DFT results

Q: What does r²SCAN give for a (0 0 1)-oriented surface of potassium trichloride (KCl$_3$) (P-1, triclinic) (slab thickness = 7.6 Å)?
A: The mean nearest-neighbour distance is 2.475 Å, the extent of the slab's atomic coordinates along the surface normal is 6.785 Å and the minimum interatomic distance is 2.117 Å.

Q: What does r²SCAN give for ZrPdAu$_2$ (Pmmn, orthorhombic)?
A: The optical reflectivity R at 450 nm is 49 %, the optical reflectivity R at 550 nm is 45 %, the optical reflectivity R at 633 nm is 48 % and the optical reflectivity R at 650 nm is 49 %.

Q: What does r2SCAN+rVV10 give for Ba$_6$AgP$_2$ (P-31m, trigonal)?
A: The electric field gradient V$_{zz}$ at Ba is 13.5 ×10²¹ V/m², the Ba quadrupolar coupling constant C$_Q$ (absolute value) is 76.9 MHz and the Ba NQR frequency ν$_{NQR}$ (highest line) is 39.9 MHz.

Q: What does rVV10 give for Hf2SnS5Se (P3m1)?
A: The E$_{form}$ is -1.2 eV per atom.